DFT results

ordered In0.25Ga0.75N [Cm], H_i defect by DD-RSH-CAM → (+/0) donor level above the valence band 2.43 eV, (+/0) donor level below the conduction band 0.02 eV
Hg2SeIBr [C2/m] by r2SCAN+rVV10 → computed direct gap E_g,dir with spin-orbit coupling included 1.41 eV
monoclinic HfO2, F_i-C_O by HSE06 (remark: C_O–F_i(+5) can rearrange into a lower defect; C_O–F_i(+5) may not be converged; C_O–F_i can rearrange into a lower defect) → net spin moment at charge +5 0 μB
Ba2N [P-3m1] by r2SCAN+rVV10 → strain ε of the layer when freed from the bulk -1.1 %, interlayer spacing in the crystal 7.59 angstrom, shortest interatomic distance between layers 5.14 angstrom
YIrGe [Pnma] by r²SCAN → ε′(633 nm) 7.1, ε_2 at 633 nm 13
ordered Hg0.5Cd0.5Te [I-42d] by r²SCAN → mass density 6.67 g cm⁻³, ΔE vs. competing phases 5 meV per atom, cohesive energy 1.90 eV/atom
Mg4Rh5Ga [P4/mmm] by r²SCAN → plasma energy 6.12 eV, root-mean-square Fermi velocity 7.23 ×10⁵ m/s, λ × ρ_0 9.73 ×10⁻¹⁶ Ω m², lowest free-carrier plasma energy 4.95 eV, maximum plasma energy ħω_p 6.63 eV, ρλ along the most favorable axis 8.28 ×10⁻¹⁶ Ω m²
Sr2CaBi2 [P-3m1], at T = 600 K by r2SCAN+rVV10 → frequency at 50% cumulative lattice thermal conductivity for 100 nm grains 36 1/cm, frequency at 90% cumulative lattice thermal conductivity for 100 nm grains 124 1/cm
TaNi6In [P-6m2] by PET-OMat-S (machine-learned potential) → Hill shear modulus 69.25 GPa, modulus of elasticity (Hill average) 185.0 GPa, c11 284.9 GPa, c12 148.1 GPa, c13 124.2 GPa, c33 326.9 GPa
NdCuO3 [Pnma] by r2SCAN+U → heat of formation -2.21 eV/atom
CsLaCuCl5 [C2/c] by r2SCAN+rVV10 → abs(C_Q) for La 27.6 MHz, highest nuclear quadrupole resonance frequency of lanthanum 5.77 MHz, V_zz at the Cu nucleus -1.18 ×10²¹ V/m², quadrupole asymmetry parameter for copper 0.00, abs(C_Q) for Cu 6.28 MHz, highest nuclear quadrupole resonance frequency of copper 3.14 MHz
BaMnFe3O7 [C2] by HSE06 → max. atomic moment 3.99 μB, saturation magnetization 0.00 T, energy gain of the FM state over the most stable alternative spin configuration -233 meV per magnetic atom
RuIrGaAl [Pmmm] by r²SCAN → DOS at the Fermi level 0.29 per eV per atom
PdP2 [C2/c], at 600 K by r²SCAN → frequency at which the normalised accumulated lattice thermal conductivity reaches 50% 66 1/cm, frequency at which the normalised accumulated lattice thermal conductivity reaches 90% 157 1/cm
CsTl2AgTe2 [Pmc21] by r2SCAN+rVV10 → avg. Bader charge (Cs) 0.75 e, avg. Bader charge (Tl) 0.38 e, avg. Bader charge (Ag) 0.06 e, avg. Bader charge (Te) -0.78 e
Zr2TiZn2 [Cmmm] by r²SCAN → DOS at the Fermi level 0.94 per eV per atom